Crystal	Space group	Theory	Film's extinction coefficient k at 193 nm	Film's refractive index n at 193 nm
Sb4O4BrF3	Pc, #7	r2SCAN+rVV10 with the gap of HSE06, with independent particles	1.13	2.19
In4NiSr	Cmcm, #63	r2SCAN, with independent particles	1.89	0.75